Simulation summary

Calculations on Zn2SnGeO6 in R3 with SevenNet-l3i5 (machine-learned potential) yield a unit-cell volume (hexagonal axes) of 325.6 Å³ and a number of atoms in the cell of 30.

With DFT-r2SCAN, we obtain for LaOsTcO6 in P312 a unit cell volume of 123.2 Å³ and a number of atoms in the cell of 9.

With DFT-r2SCAN, we obtain for YGe2 in Cmcm a unit-cell volume (Z = 4) of 257.9 Å³.

Calculations on InAl4NAs4 in Imm2 with PBE0+SOC yield a unit cell volume of 409.1 Å³ and a number of formula units Z of 2.

With DFT-r2SCAN, we obtain for MnTe2 (manganese ditelluride) in Pnnm a volume of the conventional unit cell (6 atoms) of 171.7 Å³.

With DFT-r2SCAN, we obtain for Rh3PtGe2 in Pmc21 a unit-cell volume (Z = 2) of 170.9 Å³.

Calculations on SrAl2PtO6 in R-3 with DFT (LDA) yield a unit cell volume (hexagonal axes) of 375.3 Å³ and a number of atoms in the cell of 30.

With DFT-r2SCAN, we obtain for Ta2Ti2C3 in R3m a unit cell volume (hexagonal axes) of 250.8 Å³ and a number of formula units Z of 3.

Calculations on Li2PbGeS4 in I-42m with DFT-HSE06 yield a volume of the unit cell (Z = 2) of 333.3 Å³.

Calculations on FeCo2Pt3 in Cmmm with DFT-r2SCAN yield a cell volume (24 atoms) of 326.6 Å³.

Calculations on Sr2ZnGe2OSe4S2 in P-421m with DFT-r2SCAN yield a volume of the unit cell (24 atoms) of 606.5 Å³.

Calculations on TaP in P-6m2 with WC yield a cell volume V of 31.22 Å³ and a number of atoms in the cell of 2.

With PET-OMat-S (machine-learned potential), we obtain for WSiC2 in P-4m2 a volume of the conventional unit cell (4 atoms) of 47.37 Å³ and a volume per atom of 11.84 Å³.

Calculations on BaCdCu2P2 in P-3m1 with DFT-PBEsol yield a volume of the conventional unit cell of 112.4 Å³ and a number of atoms in the cell of 6.

With DFT-r2SCAN, we obtain for NpCr2Ge2 in Immm a conventional cell volume (10 atoms) of 183.8 Å³ and a volume per atom of 18.38 Å³.

With MACE-MPA-0 (machine-learned potential), we obtain for Sn3GeO8 in Cmmm a cell volume of 283.5 Å³ and a number of formula units Z of 2.

Calculations on orthoferrite samarium ferrite with BEEF-vdW yield a volume of the unit cell (20 atoms) of 240.8 Å³.

Calculations on B1 yttrium monotelluride with DFT-r2SCAN yield a unit cell volume of 234.3 Å³, a number of atoms in the cell of 8 and a volume per atom of 29.29 Å³.

With PET-OMat-S+D3(BJ) (machine-learned potential), we obtain for Sc2GaAlN4 in P4/mmm a unit cell volume (8 atoms) of 82.00 Å³ and a volume per atom of 10.25 Å³.

With DFT-PBE, we obtain for Ba2MgAl4Si in Pmmn a unit cell volume of 408.0 Å³ and a number of atoms in the cell of 16.

Calculations on In3Ga3S3Te2Se in P31m with PBEsol+D3(BJ) yield a cell volume (Z = 1) of 303.7 Å³.

With DFT-HSE06, we obtain for TlAt (thallium(I) astatide) in Fm-3m a volume of the unit cell of 373.0 Å³ and a number of atoms in the cell of 8.

With PET-MAD-S 1.6 (machine-learned potential), we obtain for K2Se3 (dipotassium triselenide) in Cmc21 a volume of the unit cell of 622.2 Å³, a number of atoms in the cell of 20 and a volume per atom of 31.11 Å³.

Calculations on GaB4As2P2Sb in P1 with MS-B86bl yield a cell volume V of 153.0 Å³ and a number of atoms in the cell of 10.

Calculations on FeNi5Al2 in I4/mmm with PET-OMat-S (machine-learned potential) yield a unit-cell volume of 183.2 Å³, a number of formula units Z of 2 and a volume per atom of 11.45 Å³.

With DFT-PBEsol, we obtain for NaLaAl4Si4 in P-3m1 a conventional cell volume of 212.7 Å³, a number of formula units Z of 1 and a volume per atom of 21.27 Å³.

Calculations on Ga2S2Se in I41md with PET-OMat-S (machine-learned potential) yield a volume of the conventional unit cell (Z = 4) of 518.8 Å³.

Calculations on LiAcSbH in P3m1 with DFT-r2SCAN yield a conventional cell volume (Z = 1) of 85.00 Å³.

With r2SCAN+rVV10, we obtain for L12 TiPd3 a unit cell volume of 58.65 Å³, a number of atoms in the cell of 4 and a volume per atom of 14.66 Å³.

Calculations on MoMnCo2 in F-43m with DFT-r2SCAN yield a cell volume of 202.1 Å³, a number of formula units Z of 4 and a volume per atom of 12.63 Å³.

Calculations on Cs4NaLi3Si2O8 in P1 with DFT-PBE yield a unit cell volume (18 atoms) of 315.3 Å³.

Calculations on CsK2As in Fm-3m with DFT-r2SCAN yield a unit cell volume (Z = 4) of 565.4 Å³.